Calculated properties

## Bi4Li4SSe3 [Cm]
PBEsol results
volume of the conventional unit cell: 614.8 Å³
number of atoms in the cell: 24

## GeMoO5 [P4/n]
r²SCAN+U+rVV10 results
unit-cell volume: 168.0 Å³
number of atoms in the cell: 14
volume per atom: 12.00 Å³